Calculated properties

| formula | symmetry | method | hull distance [meV/atom] | cohesive energy Ec [eV atom⁻¹] | density of states at the Fermi level [per eV per atom] | band-structure Sommerfeld coefficient γ_band [mJ/(mol K²)] | calculated density [g/cm^3] |
|---|---|---|---|---|---|---|---|
| CaPd3P2 | C2/m | r²SCAN | 12 | 4.38 | 0.38 | 5.40 | 7.04 |